compound; space group; case; functional; remark; result
monazite-type LaCrO4; -; -; HSE; -; maximum magnitude of the atomic-sphere moment μ(Cr) 0.77 μB
CoRhTeO6; P-31c, trigonal; -; r²SCAN+U; -; "zz component of the Co electric-field-gradient tensor in its principal axis system 8.78 ×10²¹ V/m²; EFG asymmetry (Co) 0.00; magnitude of the Co quadrupole coupling constant 89.2 MHz; highest zero-field quadrupole resonance frequency of the Co nuclei 19.1 MHz; zz component of the Rh electric-field-gradient tensor in its principal axis system 6.22 ×10²¹ V/m²; EFG asymmetry (Rh) 0.01"
Mg2NiCuGeP; Pmm2, orthorhombic; -; GGA-PBEsol; -; "modulus of elasticity in shear 47 GPa; modulus of elasticity 122 GPa"
CrSnSbO6; P42nm; at 300 K; r²SCAN+U; -; "frequency ω at which the normalized cumulative κ_L of 100 nm grains reaches 50% 120 cm^-1; frequency ω at which the normalized cumulative κ_L of 100 nm grains reaches 90% 270 cm^-1"
ZrAu9; C2/m; -; r²SCAN; -; "bare Drude plasma energy 4.41 eV; smallest principal Drude plasma energy ħω_p 3.97 eV; plasmonic figure of merit −ε′/ε″ at 633 nm 0.29; opaque-surface solar absorptance α_sol 37 %; T_lum (film thickness 10 nm) 22 %; width of the hyperbolic region 0.00 eV"
Ag2SnSeS2; Cmc2_1, orthorhombic; self-trapped electron polaron; r²SCAN+rVV10; no self-trapped carrier was found; polaron self-trapping energy 0.00 eV
Fr2SeBr6; Fm-3m, cubic; -; r²SCAN+rVV10; -; E(VB) − E(VB−1) 0.00 eV
HfRhPdPt; Pmmm, orthorhombic; -; r²SCAN; -; "Drude plasma frequency 4.25 eV; Fermi velocity v_F (rms) 3.52 ×10⁵ m/s; ρ·λ 11.0 ×10⁻¹⁶ Ω m²; lowest plasma frequency ω_p 4.10 eV; plasma frequency along the direction where it is highest 4.45 eV; ρ_0λ along the best axis 9.00 ×10⁻¹⁶ Ω m²"
Ti2RhAl; I4/mmm, tetragonal; -; r²SCAN; -; "zz component of the Rh electric-field-gradient tensor in its principal axis system -1.58 ×10²¹ V/m²; EFG asymmetry (Rh) 0.00; zz component of the Al electric-field-gradient tensor in its principal axis system 0.02 ×10²¹ V/m²"
Y3Au4; R-3; -; r²SCAN; -; "average Bader charge of Y 1.79 e; average Bader charge of Au -1.34 e"
Dy5Tl3; P63/mcm; -; r²SCAN; -; "ε″ (interband, 3 eV) 8.0; ε″ (interband, 5 eV) 9.9"
Zr2RhCu; P2_1/m, monoclinic; -; r²SCAN+rVV10; -; net spin moment 0.0 Bohr magnetons per atom